Computed values

| crystal | case | theory | lowest q = 0 optical phonon frequency ν_opt (minus sign if imaginary) [cm⁻¹] |
|---|---|---|---|
| h-boron nitride | applied [11-20]–[1-100] shear of +1.5% | r2SCAN+rVV10 | 51.57 |